Calculated properties

CuSrSe2 (P4/mmm, tetragonal) by TPSS -> DOS near E_F (about ±0.2 eV) 0.294 states/eV per atom, Fermi-surface average of v_F 7.251 10⁵ m/s
Ag2BaSeS (I4cm, tetragonal) by r²SCAN+rVV10 -> in-plane (ab) electron effective mass 0.18 m_0, m_e* along c 0.30 m_0
Cd2Cu2Ba2S5 (C2/m, monoclinic), neutral V_S defect by r²SCAN -> M_tot(with vacancy) − M_tot(pristine) 0.00 Bohr magnetons
In3Au5Ba2 (P-4m2, tetragonal) by r²SCAN -> V_zz at the Ba nucleus -1.11 ×10²¹ V/m², absolute value of the nuclear quadrupole coupling constant of barium 6.32 MHz, highest Ba NQR frequency 3.16 MHz
AlPd9Ti2 (P4/mmm, tetragonal) by r²SCAN -> absolute value of the nuclear quadrupole coupling constant of aluminum 0.169 MHz, highest Al NQR frequency 0.051 MHz
BiPtHf6 (Pm-3, cubic) by r²SCAN -> density of states at the Fermi energy 0.63 per eV per atom
Ru2NbTaSb2 (Pm, monoclinic) by r²SCAN -> cell volume per atom 19.5 Å^3/atom
RhY2Si3(10-11) slab (P6_3/mmc, hexagonal), top layer 3 Si, then Rh and 4 Y by r²SCAN -> mean in-plane tensile surface stress 1.0 N/m
Cs3ScNp2S6 (C2/m) by r²SCAN+rVV10 -> ΔE_f -1.94 eV per atom
Bi2Pt2O7 (Fd-3m), interstitial Pt, in equilibrium with the phases into which the crystal would decompose by r²SCAN with HSE06 band edges -> defect formation energy ΔH_D,q (q = +4, E_F = E_V) 4.79 eV, defect formation energy ΔH_D,q (q = +2, E_F = E_V) 3.81 eV, defect formation energy ΔH_D,q (q = -1, E_F = E_V) 7.39 eV, defect formation energy ΔH_D,q (q = -2, E_F = E_V) 8.60 eV, defect formation energy ΔH_D,q (q = -3, E_F = E_V) 10.07 eV
HgBeS2 (P-4m2, tetragonal) by RPA@r²SCAN (remark: doubtful: the cell and its end members may not have kept one structure) -> alloy formation enthalpy from the F-43m parent compounds BeS and HgS 87.45 meV atom⁻¹
LaHfNbO6 (P-31c), at 300 K by r²SCAN -> phonon frequency at 50% of cumulative κ_lat (grain size 100 nm) 60 cm⁻¹, phonon frequency at 90% of cumulative κ_lat (grain size 100 nm) 235 cm⁻¹
CuCaP2O7 (P-1, triclinic) by r²SCAN -> Pugh's ductility index (B/G) 1.69, longitudinal acoustic velocity 5.66 km s⁻¹, v_t 3.26 km s⁻¹, average sound velocity 3.62 km s⁻¹, Debye temperature (Θ_D) 476 K, κ_min 1.3 W m⁻¹ K⁻¹
TlNaRbSb (R3m, rhombohedral) by r²SCAN+rVV10 -> in-plane (ab) electron effective mass 0.31 m_0, m_e* along c 0.45 m_0
Sc2Te2Se (Cc, monoclinic) by PBEsol -> orientationally averaged effective hole mass (harmonic average) 0.172 m_0, Hill shear modulus 25.17 GPa, Hill-averaged Young's modulus 65.84 GPa, highest Gamma-point phonon wavenumber of the calculated cell 277.0 cm⁻¹, alloy formation enthalpy from the R-3c parent compounds Sc2Se3 and Sc2Te3 23.69 meV atom⁻¹, Hill-averaged Poisson ratio 0.308
Fe2P3Se (Pm, monoclinic) by r²SCAN -> ρλ product along the least favorable axis 114 ×10⁻¹⁶ Ω m², degree of transport spin polarisation 7 %
Zn2Pd5Cr (Pbam, orthorhombic) by r²SCAN -> magnetization M 0.00 Bohr magnetons per atom
TlSnVF6 (P1) by r²SCAN+U shifted to the HSE06 gap -> refractive index n (λ → ∞) 1.70, optical dielectric constant 2.89, RI at 589 nm 1.73, long-wavelength birefringence 0.056, birefringence at 589 nm 0.060, constringence 39
Ba6Bi2Al12O27 (R3) by r²SCAN shifted to the HSE06 gap -> n_⊥c (λ = 589 nm) 1.78, refractive index along the c axis at 589 nm 1.80
GaIn8Ca2 (P4/mmm, tetragonal), neutral C_i defect, 33 atoms per supercell by r²SCAN+D3(BJ)-ATM -> DOS near E_F (about ±0.4 eV) 0.417 states/eV per atom
InCuSi2O6 (R3, rhombohedral), +1% biaxial strain in (0001), no Poisson relaxation by PBEsol -> calculated E_g^dir 0.374 eV
Bi2MnHo6 (P-62m, hexagonal) by r²SCAN+rVV10 (remark: 4f moments left out) -> d ln M/d ln V 0.71, hydrostatic bulk modulus 58.9 GPa
Zr33.33O66.67 glass (at.%), Be_Zr defect, average over sites by HSE06 (remark: this method failed its lab check; a learned potential made the glass; the carrier often lies away from the defect) -> (0/−) thermodynamic transition level above the valence band edge 2.01 eV, (0/−) thermodynamic transition level below the conduction band edge 3.20 eV, (−/2−) thermodynamic transition level above the valence band edge 1.18 eV, (−/2−) thermodynamic transition level below the conduction band edge 4.03 eV, (0/2−) thermodynamic transition level above the valence band edge 1.60 eV, (0/2−) thermodynamic transition level below the conduction band edge 3.61 eV
CdHg3Te4 (Amm2) by PET-MAD-S 1.6 (machine-learned potential) -> ΔE_f -0.25 eV per atom
MgY2GeO6 (R-3), neutral Ge-on-Mg antisite, 40-atom cell, from the pure elements by PBEsol -> formation energy 4.97 eV
Ba2SmInTe5 (Cmc21), on the r2SCAN+rVV10 structure by G0W0 from PBE (remark: 4f levels left out) -> calculated E_gap 1.49 eV
BaNbO3(100)/Ir4Si5(001) interface by r²SCAN+rVV10 -> W_sep 2.32 J m-2, shortest distance across the interface 1.69 Å, work function of BaNbO3 minus that of Ir4Si5 -1.71 eV
Bi2VZr6 (P-62m, hexagonal) by r²SCAN -> d ln M/d ln V 4.97, hydrostatic bulk modulus 95.8 GPa
ordered Hg0.5Cd0.5S (P-4m2, tetragonal), hole transport by r²SCAN with spin–orbit coupling (remark: The undoped crystal's own electrons and holes change the coefficient by 10 μV/K or more up to 10¹⁸ per cm³ at 600 K and up to 10¹⁹ at 900 K, and the second set's often at heavier doping and lower temperature too. Those values, of which some even have their sign reversed, hang on the gap, and on giving electrons and holes the same relaxation time. r2SCAN usually makes a gap too narrow. HSE06 gives these bands a gap of 1.22 eV) -> peak τ-scaled power factor σS²/τ at 300 K 15 ×10¹⁰ W/(m K² s), peak τ-scaled power factor σS²/τ at 600 K 42 ×10¹⁰ W/(m K² s), peak τ-scaled power factor σS²/τ at 900 K 74 ×10¹⁰ W/(m K² s)
ZnBa2 (I4/mmm, tetragonal) by r²SCAN+D4 (remark: doubtful: it includes the strain energy of another functional's geometry) -> ΔE_f -0.13 eV per atom
ordered TaGe0.5Si1.5 (C2, monoclinic) by r²SCAN -> calculated density 9.587 g/cm3, mean NN distance 2.549 Å, unit-cell edge length a 4.813 Å, cell parameter along the b axis 8.627 Å, unit-cell parameter c 4.951 Å, conventional unit cell angle β 119.1 deg
ZnY8As3Te4 (R-3m, rhombohedral) by r²SCAN+rVV10 -> ⟨q_Bader⟩(Y) 1.71 e, ⟨q_Bader⟩(Zn) -2.01 e, ⟨q_Bader⟩(As) -1.97 e, ⟨q_Bader⟩(Te) -1.44 e